Computed values

Calculations on FeCo7 (space group P-6m2) with HISS yield a magnetic moment per formula unit of 15.79 μB.
Calculations on TiReRuSb (space group P4/nmm, No. 129) with r²SCAN+rVV10 yield a magnetic moment per formula unit of 0.00 μB.
Calculations on YTa2O5N (space group Pc, No. 7) with r²SCAN yield a magnetic moment per formula unit of 0.00 μB.
Calculations on MnP2 (space group P6/mmm) with r²SCAN+SOC (remark: not the ground state) yield a magnetic moment per formula unit of 0.02 μB.
Calculations on MnTiS3 (space group R-3) with r²SCAN yield a magnetic moment per formula unit of 0.00 μB.
Calculations on cesium tetrafluoridobromate(III) (space group Immm, No. 71) with r²SCAN+rVV10 yield a magnetic moment per formula unit of 0.00 μB.
With GGA-PBE, we obtain for KBF4 (space group I-42m) a magnetic moment per formula unit of 0.00 μB.
Calculations on Pt2Re2S7Se (space group P3m1) with GGA-PBE yield a magnetic moment per formula unit of 0.21 μB.